DFT results

[DFT-r2SCAN] monoclinic InCa2PN4 (space group P21, #4): net moment = 0.00 μB/formula unit
[r²SCAN+U] orthorhombic MnZnO3 (space group Pnma, #62): net moment = 3.0 μB/formula unit
[DFT-PBE] orthorhombic ZnHg2Se2Cl2 (space group I212121, #24): net moment = 0.00 μB/formula unit
[r²SCAN+U] Li2FeAuO4 (space group P2/m): net moment = 0.00 μB/formula unit
[DFT-r2SCAN] Bi2FeAlO6 (space group R-3) (remark: another spin order may be lower): net moment = 5.0 μB/formula unit
[PBE+U] orthorhombic Mn4KSbO7 (space group Cmc21, #36): net moment = 0.00 μB/formula unit
[DFT-r2SCAN] hexagonal AuBaSb (space group P63/mmc, #194): net moment = 0.00 μB/formula unit
[DFT-r2SCAN] orthorhombic aluminum vanadate (AlVO4) (space group Imma, #74): net moment = 0.00 μB/formula unit